First-principles data

orthorhombic BaAu3GaS4 (Pbca)
functional: r2SCAN
magnetic moment per atom: 0.00 μ_B/atom

D023 HfAl3
functional: r2SCAN
ω_p (E ∥ a): 5.1 eV
plasma energy along the c axis: 3.7 eV